compound  symmetry  system  functional  remark  result  experiment
Cs₈As₂Te  Immm  -  r2SCAN+rVV10  -  energy above hull 0.0 meV/atom; cohesive energy 2.04 eV/atom; density 4.49 g/cm³; formation energy with spin-orbit coupling -0.688 eV/atom  -
Sc₂RhIr₁₁Sn₂B₂ (102)  P4mm  -  r2SCAN  -  surface energy 2.3 J/m²  -
potassium barium vanadium oxide (KBaVO₄)  Pnma  -  r2SCAN  elastically unstable  density 4.07 g/cm³  -
half-Heusler NbIrGe  -  -  r2SCAN  -  energy above hull 0.0 meV/atom; cohesive energy 6.54 eV/atom; density 11.07 g/cm³; formation energy with spin-orbit coupling -0.723 eV/atom  -
intermetallic Zr₅Zn₄ (105)  I4/mmm  -  r2SCAN  -  work function 3.9 eV  -
zirconium aluminum carbide (Zr₂Al₄C₅)  R3̄m  -  r2SCAN  -  reflectance (450 nm) 22 %; reflectance (550 nm) 33 %; reflectance (633 nm) 46 %; reflectance (650 nm) 45 %  -
hexagonal Na₃P(0001)/tetragonal SrO₂(001) stack  -  -  r2SCAN+rVV10  -  work of separation 0.35 J/m²; shortest distance across 2.26 Å; interface dipole -0.06 eV  -
Na2SeO4  Cmcm  -  a calculation of effective masses (r2SCAN on HSE06's structure, without spin-orbit coupling)  -  holes' distance to the next band at their edge 0.34 eV  -
Mn3Te4  Cmmm  -  r2SCAN  -  energy above competing phases 52 meV/atom; states at Fermi level 0.33 per eV per atom  -
zirconium titanium germanide (ZrTiGe)  I4/mmm  -  MS-PBEl  -  density of states within about 0.2 eV of the Fermi level 0.954 states/eV per atom  -
intermetallic YCoSn  P6̄2m  -  r2SCAN  -  electrons per atom (filled shells, Y 4d) 2.2; band centre from the Fermi level (filled shells, Y 4d) -2.12 eV; electrons per atom (filled shells, Co 3d) 7.9; band centre from the Fermi level (filled shells, Co 3d) -1.75 eV; electrons per atom (filled shells, Sn 5s) 1.3; band centre from the Fermi level (filled shells, Sn 5s) -7.70 eV  -
CdIn₄P₄S  R3m  -  r2SCAN+rVV10  -  vibrational free energy (50 K) 36 meV/atom; vibrational free energy (100 K) 32 meV/atom; vibrational free energy (200 K) 12 meV/atom; vibrational free energy (298 K) -17 meV/atom; vibrational free energy (600 K) -149 meV/atom; vibrational free energy (1000 K) -383 meV/atom  -
intermetallic ErPt₃Al₅  Pnma  -  r2SCAN  -  reflectance (450 nm) 45 %; reflectance (550 nm) 54 %; reflectance (633 nm) 63 %; reflectance (650 nm) 63 %  -
MgV2O5  Cmcm  -  PBE0  -  largest atomic moment 0.69 μB; magnetisation 0.00 T; lead of parallel spins over the best other order -7 meV per magnetic atom  -
pyrochlore Cd₂Re₂O₇  -  -  r2SCAN  -  lattice constant a 10.232 Å  a = 10.223 Å (α-pyrochlore)
Sc₂FeRu₄RhB₂  P4/mbm  -  r2SCAN+SOC  -  orbital moments (spins along c, Fe) 0.050 μB; orbital moments (spins along c, Ru) 0.003 μB; orbital moments (spins along a, Ru) 0.003 μB  -
intermetallic ScCoAl  Cmcm  -  r2SCAN  -  formation energy -0.5 eV per atom  -
intermetallic Ba₂Al₃Ag  R3̄m  -  HSE06  doubtful: it includes the strain energy of another functional's geometry  formation energy -0.2 eV per atom  -
calcium zinc germanide (Ca₂ZnGe₃)  P6₃/mmc  (101̄4) slab  r2SCAN  -  work function 3.9 eV  -
thallium rhodium chloride (Tl₃RhCl₇)  Cm  -  r2SCAN+rVV10  -  resistivity times mean free path along worst axis 84.8 ×10⁻¹⁶ Ω m²  -
KBaIrH6  F-43m  193Ir Mössbauer spectrum  r2SCAN  -  isomer shift against Ir metal (Ir) 0.35 mm/s; quadrupole splitting (Ir) 0.00 mm/s  -
lanthanum tin selenide (La₅SnSe₄)  I4/m  -  r2SCAN+rVV10  -  elastic constant (C11) 150 GPa; elastic constant (C12) 37.3 GPa; elastic constant (C13) 17.7 GPa; elastic constant (C33) 167 GPa; elastic constant (C44) 21.0 GPa; elastic constant (C66) 40.3 GPa  -
C₁₀H₁₄ClMnN₅O₅  P1̄  -  r2SCAN+rVV10  -  bulk over shear modulus 3.02; longitudinal sound speed 4.31 km/s; transverse sound speed 2.06 km/s; mean sound speed 2.32 km/s; Debye temperature 326 K; minimum lattice thermal conductivity 1.0 W/(m K)  -
Ge₀.₅Sn₀.₅Se  Pnma  substitutionally disordered alloy  r2SCAN+rVV10  -  volume 25 Å³ per atom  -
non-crystalline In₀.₇₇Sn₀.₁₇Ga₀.₀₆O₁.₅₉  -  -  r2SCAN with HSE06's shift  a learned potential made the glass  refractive index at 633 nm 2.132  -
magnesium vanadium fluoride (Mg₂VF₆)  P4₂/mnm  at 300 kelvin  r2SCAN+U  -  lattice thermal conductivity (a) 13 W/(m K); lattice thermal conductivity (b) 13 W/(m K); lattice thermal conductivity (c) 17 W/(m K)  -
YOS  Cmce  -  r2SCAN  -  rms displacement along one axis at 0 K (Y) 0.036 Å; rms displacement along one axis at 0 K (O) 0.054 Å; rms displacement along one axis at 0 K (S) 0.053 Å  -
intermetallic Ca₂Mg₅Au₃  Cmc2₁  -  r2SCAN  -  elastic constant (C11) 71.6 GPa; elastic constant (C12) 49.3 GPa; elastic constant (C13) 47.5 GPa; elastic constant (C22) 78.4 GPa; elastic constant (C23) 36.6 GPa; elastic constant (C33) 67.5 GPa  -
PdF3  R-3c  -  r2SCAN  -  magnetisation 0.23 T; spin polarisation at Fermi level 100 %  PdF3 (phase not stated): saturation moment per atom 0.225 μB (4.2 K)
LaIr2SnAs  P4/nmm  -  r2SCAN  -  permittivity at 633 nm (ε1) 0.91; permittivity at 633 nm (ε2) 14  -
zinc zirconium nitride (ZnZr₆N₃)  P2₁/m  -  r2SCAN  -  volume 16 Å³ per atom  -
intermetallic Ti₂Co₂Ag  P4/mbm  -  r2SCAN  -  mean interband ε2 from 800 to 2500 nm 43  -